First-principles data

Q: What does r²SCAN+rVV10 give for the (1 0 0) surface of CrSbSe3 [Pnma, orthorhombic] (Sb termination above Se, Se, Cr and 2 Se)?
A: The empty surface states below conduction bottom is 0.48 eV and the tensile surface stress averaged over directions is 0.5 N/m.

Q: What does r²SCAN+rVV10 give for the (1 0 1) surface of ottemannite S3Sn2 (Sn termination above half a layer of S and 2 S)?
A: The empty surface states below conduction bottom is 0.11 eV and the tensile surface stress averaged over directions is 0.3 N/m.

Q: What does DFT (r2SCAN) give for the (10-10) surface of Ba2H3I [P-3m1, trigonal] (half a layer of HI termination above BaH)?
A: The empty surface states below conduction bottom is 0.19 eV and the tensile surface stress averaged over directions is -0.1 N/m.

Task: estimate the r²SCAN+U result for the (1 0 0) surface of FeK2O7P2 [P-421m, tetragonal] (O termination above K).
Answer: empty surface states below conduction bottom 0.30 eV and tensile surface stress averaged over directions 0.6 N/m

Q: What does r²SCAN+rVV10 give for the (1 0 -4) surface of GeKNdS4 [P21, monoclinic] (K (out of K2Nd2Ge2) termination above S, half a layer of K2Nd2Ge2, 3 S, S, 3 S, KNd2Ge2 (out of K2Nd2Ge2) and 3 S) (remark: 4f levels left out)?
A: The empty surface states below conduction bottom is 0.24 eV and the tensile surface stress averaged over directions is 0.0 N/m.